crystal	symmetry	method	result
orthorhombic HfSeIBr	#62	r2SCAN+rVV10	E_compound − E_competing phases 10 meV atom⁻¹
orthorhombic ZnSbAs	#33	r2SCAN+D4	E_compound − E_competing phases 1 meV atom⁻¹
monoclinic ScHg2CsCl6	#12	r2SCAN+rVV10	E_compound − E_competing phases 54 meV atom⁻¹
NaNpGeO6	P312	r²SCAN	E_compound − E_competing phases 213 meV atom⁻¹
Li2CuN	P-3m1	r²SCAN	E_compound − E_competing phases 27 meV atom⁻¹; electronic DOS g(E_F) 0.05 per eV per atom
LaAcAl2O6	P4/mmm	r²SCAN	E_compound − E_competing phases 5 meV atom⁻¹
rhombohedral InPtSi	#166	r²SCAN	E_compound − E_competing phases 31 meV atom⁻¹
rhombohedral GaGeTe	#166	r2SCAN+rVV10	E_compound − E_competing phases -1 meV atom⁻¹
triclinic Li10Ge5IrO18	#1	r²SCAN	E_compound − E_competing phases 40 meV atom⁻¹
triclinic SiHClF6	#1	r2SCAN+D4	E_compound − E_competing phases 56 meV atom⁻¹
NaNb2O4Br3	Cmm2	r2SCAN+rVV10	E_compound − E_competing phases 44 meV atom⁻¹
Ti3CdB4	R-3m	r²SCAN	E_compound − E_competing phases 23 meV atom⁻¹; electronic DOS g(E_F) 0.33 per eV per atom